First-principles data

[r2SCAN] Mo3C2 (R-3c): cell volume (hexagonal axes) = 350.6 Å³, number of formula units Z = 6